Q: What does r2SCAN give for Hf5CrN6 (C2/m, monoclinic) (remark: not the ground state)?
A: The cell volume (Z = 2) is 269.1 Å³.

Q: What does PBEsol give for Nd2ZnTiO6 (P4/mmm, tetragonal)?
A: The cell volume is 116.4 Å³, the number of formula units Z is 1 and the volume per atom is 11.64 Å³.